We ran r2SCAN, harmonic on Ba4Zr3O10 (#139) and found that its upper edge divided by lower edge of the lowest-frequency gap in the r2SCAN phonon spectrum (set to 1 without a gap) is 1.11, its zero-point vibrational energy (ZPVE) from the r2SCAN meta-GGA is 49.8 meV per atom and its r²SCAN-calculated S_vib at 298 K is 450 J/(mol K).

When Sc2PtZn (Fm-3m) is calculated with r2SCAN, harmonic, the upper edge divided by lower edge of the lowest-frequency gap in the r2SCAN phonon spectrum (set to 1 without a gap) is 1.08, the zero-point vibrational energy (ZPVE) from the r2SCAN meta-GGA is 27.2 meV per atom and the r²SCAN-calculated S_vib at 298 K is 153.6 J/(mol K).

When copper diselenide (CuSe2) (#205) is calculated with r2SCAN+rVV10, harmonic, the upper edge divided by lower edge of the lowest-frequency gap in the r2SCAN phonon spectrum (set to 1 without a gap) is 1.53, the zero-point vibrational energy (ZPVE) from the r2SCAN meta-GGA is 25.0 meV per atom and the r²SCAN-calculated S_vib at 298 K is 115.5 J/(mol K).

When SrGa2S4 (Cccm) is calculated with r2SCAN+rVV10, harmonic, the upper edge divided by lower edge of the lowest-frequency gap in the r2SCAN phonon spectrum (set to 1 without a gap) is 1.2, the zero-point vibrational energy (ZPVE) from the r2SCAN meta-GGA is 39.3 meV per atom and the r²SCAN-calculated S_vib at 298 K is 209.3 J/(mol K).

When BiSc(BO3)2 (#148) is calculated with r2SCAN, harmonic, the upper edge divided by lower edge of the lowest-frequency gap in the r2SCAN phonon spectrum (set to 1 without a gap) is 1.25, the zero-point vibrational energy (ZPVE) from the r2SCAN meta-GGA is 92.4 meV per atom and the r²SCAN-calculated S_vib at 298 K is 176 J/(mol K).

We ran r2SCAN, harmonic on Y4BS3 (#65) and found that its upper edge divided by lower edge of the lowest-frequency gap in the r2SCAN phonon spectrum (set to 1 without a gap) is 1.07, its zero-point vibrational energy (ZPVE) from the r2SCAN meta-GGA is 41.4 meV per atom and its r²SCAN-calculated S_vib at 298 K is 217.6 J/(mol K).

When dinickel germanide (Ni2Ge) (#11) is calculated with r2SCAN, harmonic, the upper edge divided by lower edge of the lowest-frequency gap in the r2SCAN phonon spectrum (set to 1 without a gap) is 1, the zero-point vibrational energy (ZPVE) from the r2SCAN meta-GGA is 34.7 meV per atom and the r²SCAN-calculated S_vib at 298 K is 91.5 J/(mol K).

When Cs2Tl8Al10HfGe9O40 (#81) is calculated with r2SCAN, harmonic, the upper edge divided by lower edge of the lowest-frequency gap in the r2SCAN phonon spectrum (set to 1 without a gap) is 1.02, the zero-point vibrational energy (ZPVE) from the r2SCAN meta-GGA is 71.0 meV per atom and the r²SCAN-calculated S_vib at 298 K is 1750 J/(mol K).

When KWO3 (#221) is calculated with r2SCAN+rVV10, harmonic, the upper edge divided by lower edge of the lowest-frequency gap in the r2SCAN phonon spectrum (set to 1 without a gap) is 1.13, the zero-point vibrational energy (ZPVE) from the r2SCAN meta-GGA is 66.4 meV per atom and the r²SCAN-calculated S_vib at 298 K is 91.5 J/(mol K).

When Sc4Sb3S (#65) is calculated with r2SCAN+rVV10, harmonic, the upper edge divided by lower edge of the lowest-frequency gap in the r2SCAN phonon spectrum (set to 1 without a gap) is 1, the zero-point vibrational energy (ZPVE) from the r2SCAN meta-GGA is 30.6 meV per atom and the r²SCAN-calculated S_vib at 298 K is 268.8 J/(mol K).

We ran r2SCAN, harmonic on TaNiGa (#216) (element: Ni) and found that its upper edge divided by lower edge of the lowest-frequency gap in the r2SCAN phonon spectrum (set to 1 without a gap) is 1.06, its zero-point vibrational energy (ZPVE) from the r2SCAN meta-GGA is 36.4 meV per atom, its r²SCAN-calculated S_vib at 298 K is 87.3 J/(mol K), its Ni phonon band center from r2SCAN is 249 cm^-1, its ⟨F⟩_Ni (r²SCAN) is 225 N/m and its RMS displacement of Ni along one axis at 0 K (r2SCAN) is 0.0358 Å.

When Nb4N5 (#87) is calculated with r2SCAN, harmonic, the upper edge divided by lower edge of the lowest-frequency gap in the r2SCAN phonon spectrum (set to 1 without a gap) is 1.19, the zero-point vibrational energy (ZPVE) from the r2SCAN meta-GGA is 69.9 meV per atom and the r²SCAN-calculated S_vib at 298 K is 160.2 J/(mol K).

When In14CrGe6S28 (#2) is calculated with harmonic phonons (r2SCAN, with PBEsol+U's Born charges), the upper edge divided by lower edge of the lowest-frequency gap in the r2SCAN phonon spectrum (set to 1 without a gap) is 1, the zero-point vibrational energy (ZPVE) from the r2SCAN meta-GGA is 32.8 meV per atom, the r²SCAN-calculated S_vib at 298 K is 1700 J/(mol K) and the lattice specific heat at 298 K in the harmonic approximation (r2SCAN) is 1137 J/(mol K).

When C15 CaNi2 is calculated with r2SCAN, harmonic, the upper edge divided by lower edge of the lowest-frequency gap in the r2SCAN phonon spectrum (set to 1 without a gap) is 1, the zero-point vibrational energy (ZPVE) from the r2SCAN meta-GGA is 31.8 meV per atom and the r²SCAN-calculated S_vib at 298 K is 95.1 J/(mol K).

We ran r2SCAN+rVV10, harmonic on Ba3HgTe3 (#129) and found that its upper edge divided by lower edge of the lowest-frequency gap in the r2SCAN phonon spectrum (set to 1 without a gap) is 1, its zero-point vibrational energy (ZPVE) from the r2SCAN meta-GGA is 13.8 meV per atom and its r²SCAN-calculated S_vib at 298 K is 372.4 J/(mol K).

We ran r2SCAN, harmonic on Ti3O(PO4)3 (#11) and found that its upper edge divided by lower edge of the lowest-frequency gap in the r2SCAN phonon spectrum (set to 1 without a gap) is 1.02, its zero-point vibrational energy (ZPVE) from the r2SCAN meta-GGA is 91.2 meV per atom and its r²SCAN-calculated S_vib at 298 K is 300 J/(mol K).